Computed values

CuMnSbO6 in P42nm was studied in r2SCAN+U, where its calculated VBM–CBM gap equals 0.59 eV.

Within r2SCAN, MoFe$_{2}$Ni$_{9}$ in P4/mmm (remark: metallic, and in good metals electrons carry most of the heat) is found to have a B/G ratio of 2.21, a longitudinal sound velocity of 6.26 km s⁻¹, a shear wave velocity of 3.33 km s⁻¹, a Debye sound velocity v$_{D}$ of 3.72 km s⁻¹, a characteristic Debye temperature Θ of 496 K and a minimum phonon thermal conductivity of 1.4 W/(m·K).

Sr$_{4}$MgRe$_{2}$O$_{12}$ in R$\bar{3}$m was studied in r2SCAN, where its hull distance equals 0.0 meV/atom, its cohesive energy (E$_{coh}$) equals 5.72 eV/atom, its ρ$_{calc}$ equals 6.58 g/cc and its formation energy with SOC equals -2.653 eV/atom.

monoclinic AlGa$_{3}$N$_{4}$(010) [wurtzite (11-20)] covered by hexagonal LiPd(10$\bar{1}$0) was studied in r2SCAN+rVV10 (remark: this method failed a lab check: work of separation), where its ideal work of separation (W$_{sep}$) equals 2.03 J m⁻².

K(O2)4 in P1 was studied in r2SCAN+rVV10, where its d$_{NN}$(O–O) equals 1.21 angstrom and its minimum K–O interatomic distance equals 2.73 angstrom.

Within r2SCAN+rVV10, C$_{10}$H$_{4}$Cl$_{4}$O$_{2}$ in I4$_{1}$/a is found to have a mean atomic volume of 14.5 A^3/atom.

CuCrTiS$_{4}$ in Cm was studied in r2SCAN, where its mean atomic volume equals 16.8 A^3/atom.

La$_{4}$GeAs$_{2}$Se in P2/m was studied in r2SCAN+rVV10, where its average QTAIM charge of La equals 1.62 e, its average QTAIM charge of Ge equals -1.74 e, its average QTAIM charge of As equals -1.69 e and its average QTAIM charge of Se equals -1.38 e.

Hf3CP in Cmcm was studied in r2SCAN, where its R at λ = 450 nm equals 44 %, its R at λ = 550 nm equals 49 %, its R at λ = 633 nm equals 52 % and its R at λ = 650 nm equals 52 %.

Within r2SCAN, FeN in Pmmn is found to have a hull distance of 96 meV/atom, a cohesive energy (E$_{coh}$) of 4.78 eV/atom and a ρ$_{calc}$ of 4.94 g/cc.

YSc$_{2}$RhAl$_{3}$Si$_{2}$ in Amm2 was studied in r2SCAN, where its worst-axis resistivity scaling figure of merit ρ$_{0}$ × λ equals 32.7 ×10⁻¹⁶ Ω m².

MoPt2-type VNi$_{2}$ (+1.2% biaxial strain in the (001) plane) was studied in r2SCAN, where its DOS within ~0.2 eV of E$_{F}$ equals 0.861 states/eV per atom, its average electron speed at the Fermi level equals 3.498 10⁵ m/s, its strain energy per atom equals 4.479 meV/atom and its mean in-plane normal stress in the tension-positive convention equals 5.125 GPa.

TiNiP$_{2}$ in P4/nmm was studied in r2SCAN, where its worst-axis resistivity scaling figure of merit ρ$_{0}$ × λ equals 42.9 ×10⁻¹⁶ Ω m².

Within r2SCAN+rVV10, CsDyS$_{2}$ in R$\bar{3}$m is found to have an ω$_{max}$ of 293 cm⁻¹, a zone-center wavenumber ν$_{LO}$ of the highest longitudinal mode of 293 cm⁻¹, an average phonon frequency of 153 cm⁻¹, a Debye temperature from the mean phonon frequency of 294 K, a largest phonon DOS gap of 33 cm⁻¹ and a zero-point vibrational energy (ZPVE) of 28.5 meV/atom.

Within r2SCAN + SOC, MgCoSb in R$\bar{3}$m is found to have a cobalt orbital moment m$_{orb}$ for S ∥ a of 0.079 μ_B.

Within r2SCAN, BaRh3P2 in C2/m is found to have a plasma frequency of 2.54 eV, an rms Fermi velocity ⟨v_F²⟩^(1/2) of 3.02 ×10⁵ m/s, a figure of merit ρ$_{0λ}$ of 24.8 ×10⁻¹⁶ Ω m², a smallest principal plasma frequency of 1.62 eV, a Drude plasma energy (maximum over directions) of 2.94 eV and a ρλ product along the best axis of 18.1 ×10⁻¹⁶ Ω m².

Within r2SCAN, V$_{5}$GaAl$_{2}$ in I4/mmm is found to have a R at λ = 450 nm of 55 %, a R at λ = 550 nm of 53 %, a R at λ = 633 nm of 55 % and a R at λ = 650 nm of 55 %.

Negative charge carriers (e⁻) in Ca$_{3}$GeO in Pnma was studied in HSE06 + SOC, where its Seebeck coefficient at 600 K and a carrier concentration of 1e+18 cm⁻³ equals -468 μV K⁻¹, its Seebeck coefficient at 600 K and a carrier concentration of 1e+19 cm⁻³ equals -276 μV K⁻¹ and its Seebeck coefficient at 600 K and a carrier concentration of 1e+20 cm⁻³ equals -116 μV K⁻¹.

YbReO$_{3}$ in Pnma was studied in HSE06, where its calculated lowest direct bandgap equals 1.20 eV.

1T-VSe$_{2}$ (+2% uniaxial strain along [0001], other dimensions held) was studied in LDA (remark: doubtful), where its strain energy per atom equals 0.587 meV/atom and its stress along the uniaxial loading direction (positive for tension) equals 0.807 GPa.

Within r2SCAN, ZnInSn$_{2}$ in P4/mmm is found to have a mean atomic volume of 24.1 A^3/atom.

Within r2SCAN, Zr$_{6}$O$_{2}$N(001) in Pnnm (Zr$_{2}$O termination above Zr$_{2}$N) is found to have a surface energy σ of 1.82 J m⁻².

hexagonal Pr$_{2}$O$_{3}$ was studied in r2SCAN, where its in-plane (ab) electron effective mass equals 0.76 m0 and its m$_{e}$* along c equals 0.97 m0.

Li$_{4}$MnSnW$_{2}$O$_{12}$ in P1 was studied in HSE06, where its largest absolute integrated magnetization in any Mn atomic sphere equals 2.55 μ_B.

MgVB$_{4}$ in P6/mmm was studied in r2SCAN (remark: metallic, and in good metals electrons carry most of the heat), where its B/G ratio equals 1.09, its longitudinal sound velocity equals 10.7 km s⁻¹, its shear wave velocity equals 6.89 km s⁻¹, its Debye sound velocity v$_{D}$ equals 7.56 km s⁻¹, its characteristic Debye temperature Θ equals 1094 K and its minimum phonon thermal conductivity equals 3.2 W/(m·K).

Within r2SCAN, ScVSn in P4/nmm is found to have a Sc 3d partial density of states at the Fermi level per eV per Sc atom of 0.92, a V 3d partial density of states at the Fermi level per eV per V atom of 1.26, a Sn 5s partial density of states at the Fermi level per eV per Sn atom of 0.009 and a Sn 5p partial density of states at the Fermi level per eV per Sn atom of 0.18.

A C substitutional on As (C$_{As}$) in Be$_{2}$Sn$_{2}$As$_{3}$P in C2 (site 4c at 0.25 0.74 0.7, in the growth that favours it most) was studied in r2SCAN with HSE06 band edges, where its formation energy (charge 0, Fermi level at VBM) equals 2.83 eV and its formation energy (charge -1, Fermi level at VBM) equals 2.86 eV.

Within r2SCAN, TiPd$_{6}$Cu in P4/mmm is found to have a rigidity modulus of 63.0 GPa, a Young's modulus (Y) of 170 GPa, a Poisson ratio of 0.35, a ρ$_{calc}$ of 10.7 g/cc, a bulk modulus of 186 GPa and a universal anisotropy factor A$_{U}$ of 1.5.

Within r2SCAN, the (110) surface of GdNi4P2 in P42/mnm (ending in 2 Ni over 2 Ni and P) is found to have a work function of 4.51 eV.

Fr$_{4}$H$_{3}$F in Pm$\bar{3}$m was studied in r2SCAN+rVV10 shifted to the HSE06 gap, where its refractive index in the long-wavelength limit equals 1.78, its high-frequency dielectric constant equals 3.17, its n(589 nm) equals 1.85, its direct-transition absorption onset at α = 1 × 10⁴ cm⁻¹ equals 2.78 eV, its calculated excess of the optical onset over the energy gap equals 0.12 eV and its direct-transition absorption onset at α = 10 × 10⁴ cm⁻¹ equals 3.84 eV.

Pd5B2 in C2/c (at 300 K) was studied in r2SCAN (remark: metallic, and in good metals electrons carry most of the heat; the lattice part leaves out scattering by electrons, so may be too high), where its electronic thermal conductivity LσT at 300 K (Wiedemann–Franz) equals 38 W/(m·K), its grain-interior phonon thermal conductivity parallel to a at 100 nm grain size equals 2.1 W/(m·K), its lattice thermal conductivity along the b axis within a single 100 nm grain equals 2.0 W/(m·K) and its single-grain lattice thermal conductivity κ$_{l}$ (c axis, 100 nm grain) equals 2.9 W/(m·K).

MgPdCuAu in F$\bar{4}$3m was studied in r2SCAN, where its E$_{form}$ equals -0.40 eV/atom.